Computed values

We ran strained cells' stresses (r2SCAN) on SrAgSb (P63/mmc) (temperature: 600, bands: hse06, carriers: electrons, doping: 19) and found that its input longitudinal modulus for the AMSET calculation is 88 GPa.